Calculated properties

formula	space group	case	method	remark	result
YCoAs2	P4/nmm	-	r2SCAN + SOC	-	local orbital moment on Co for spin quantisation along the a axis 0.020 μ_B
Ba2Al2Sn5	P4/mmm	-	r2SCAN	-	spectral extent of optical hyperbolicity 0.00 eV; average interband ε₂ between 800 and 2500 nm 49
LiVP2O7	P21	-	r2SCAN+U	-	magnetization 0.18 T
Y2PSe	Pmmn	-	r2SCAN	-	Re(ε) at 633 nm 1.6; imaginary part of the relative permittivity at 633 nm 1.7
I4/mmm WSi2(001) on I4/m Ti5Se4(110)	-	-	r2SCAN+rVV10	-	separation work 1.68 J m-2; minimum distance across the interface d_min 2.50 Å; Φ(WSi2) − Φ(Ti5Se4) 1.10 eV
Zn2VN3	Cmc21	interstitial vanadium	HSE06	further charges may be stable	(4+/3+) transition level above the valence band 0.63 eV; (4+/3+) transition level below the conduction band 1.72 eV; (3+/2+) triple donor level above the valence band 1.24 eV; (3+/2+) triple donor level below the conduction band 1.11 eV; (2+/1+) double donor level above the valence band 1.71 eV; (2+/1+) double donor level below the conduction band 0.64 eV
In4AlGaP2As4	Cm	+0.75% biaxial strain in the (001) plane	PET-MAD-S 1.6+D3(BJ) (machine-learned potential)	-	atomic volume 25.5 A^3/atom
Sr2ZnGa4Al3	P-4m2	-	r2SCAN	-	orbital-resolved DOS at EF for Sr 4d (eV⁻¹ per Sr atom) 0.18; orbital-resolved DOS at EF for Zn 3d (eV⁻¹ per Zn atom) 0.010; orbital-resolved DOS at EF for Ga 4s (eV⁻¹ per Ga atom) 0.039; orbital-resolved DOS at EF for Ga 4p (eV⁻¹ per Ga atom) 0.24; orbital-resolved DOS at EF for Al 3p (eV⁻¹ per Al atom) 0.12
K2B4O7	P-1	-	PBE0	-	static k value 6.6
VF5	P4/n	at 6 GPa	r2SCAN+D3(BJ)	-	min. optical phonon freq. at Γ (imag. as negative) 120.5 1/cm
NiZn2	Cmcm	-	r2SCAN	-	elastic modulus c11 165 GPa; elastic modulus c12 132 GPa; elastic modulus c13 139 GPa; elastic modulus c22 210 GPa; elastic modulus c23 83.7 GPa; elastic modulus c33 208 GPa
Cu3OF5	P-1	-	HSE06	-	calculated Eg 0.07 eV
BaVO2(PO4)	P21/c	-	HSE06	-	calculated minimum direct energy gap 4.19 eV; calculated SOC-corrected band gap 4.10 eV
Sc8ZnC4	C2/m	-	r2SCAN	-	principal EFG component Vzz at the Zn site 3.85 ×10²¹ V/m²; quadrupole asymmetry parameter for zinc 0.44; Zn quadrupolar coupling magnitude 11.4 MHz; highest zero-field quadrupole resonance frequency of the Zn nuclei 3.29 MHz
Ru2ZnGe	P4/mmm	-	r2SCAN	-	shortest Ru–Ge distance 2.59 Å; shortest Ru–Zn distance 2.59 Å
Hf2ZrAg	P4/mmm	-	r2SCAN	-	Hf 5d PDOS per atom integrated over occupied states 3.0; occupied Hf 5d band centre relative to EF -1.59 eV; Zr 4d PDOS per atom integrated over occupied states 3.2; occupied Zr 4d band centre relative to EF -1.56 eV; Ag 4d PDOS per atom integrated over occupied states 9.7; occupied Ag 4d band centre relative to EF -5.52 eV
ZnIrTeO6	P-31c	-	r2SCAN	-	Te 5p PDOS per atom integrated over occupied states 1.3; occupied Te 5p band centre relative to the VBM -7.02 eV; O 2p PDOS per atom integrated over occupied states 5.0; occupied O 2p band centre relative to the VBM -4.40 eV
Si3As4	P-43m	-	r2SCAN's bands fitted to HSE06's (with spin-orbit coupling)	-	electronic band gap used (HSE06 hybrid functional, spin-orbit effects included) 0.88 eV
V2TaNbC4	Pmmm	-	PBEsol	-	formation energy from the elements -0.53 eV/atom
Sc3AlN4	Pm-3m	+3% biaxial strain in the (001) plane	HSE06	-	atomic volume 11.2 A^3/atom
kesterite-type Cu2ZnGeTe4	-	-	PBEsol	-	min. optical phonon freq. at Γ (imag. as negative) 53.03 1/cm
K2Li2PuS4	C2/m	-	r2SCAN	-	Li quadrupolar coupling magnitude 0.033 MHz; highest zero-field quadrupole resonance frequency of the Li nuclei 0.017 MHz
MnTe2S6	C2/m	-	r2SCAN+rVV10	-	F_vib(50 K) 35 meV per atom; F_vib(100 K) 31 meV per atom; F_vib(200 K) 14 meV per atom; F_vib(298 K) -14 meV per atom; F_vib(600 K) -142 meV per atom; F_vib(1000 K) -371 meV per atom
ScNiAl2	Cmcm	+3.6% uniaxial strain along [100], other dimensions held	N12	-	density of states N(E) averaged over approximately EF ± 0.2 eV 0.502 states/eV per atom
Ti3Nb2CN4	I4mm	neutral Ti-on-Nb antisite defect (TiNb) (next to 1 C and 5 N), 50-atom cell, from the pure elements	r2SCAN	-	defect formation energy -1.57 eV
Nb3Sb(PO4)6	R3	-	r2SCAN	-	principal EFG component Vzz at the Sb site -3.92 ×10²¹ V/m²; quadrupole asymmetry parameter for antimony 0.00; Sb quadrupolar coupling magnitude 51.4 MHz; highest zero-field quadrupole resonance frequency of the Sb nuclei 15.4 MHz
K9Y3Si12O32F2	P-1	-	r2SCAN	-	elastic modulus c11 112 GPa; elastic modulus c12 29.1 GPa; elastic modulus c13 32.7 GPa; elastic modulus c22 108 GPa; elastic modulus c23 42.8 GPa; elastic modulus c33 111 GPa
AlTi3N2	P63/mmc	-	r2SCAN	-	plasma frequency along the a axis 2.9 eV; c-axis plasma frequency 2.4 eV
Cs2ScGaS4	Fddd	-	r2SCAN+rVV10	-	atomic volume 31.9 A^3/atom
Fr3ScF6	Fm-3m	(111) surface	r2SCAN	-	surface ionization potential (IP) 6.10 eV
Nb6CrRh	I4/mmm	-	r2SCAN	-	unscreened Drude plasma frequency ħω_p 5.35 eV; minimum unscreened plasma energy over polarizations 4.11 eV; lowest bulk plasmon energy 11.54 eV; −ε′/ε″ (633 nm) 0.44; solar absorptivity of the opaque material 31 %; fraction of daylight transmitted by a 10-nm-thick film 17 %
MnPd2Cu	Fm-3m	-	r2SCAN	-	CIELAB lightness L* 80; a* 2; CIELAB b* (+ yellow, − blue) 8; chroma C* 8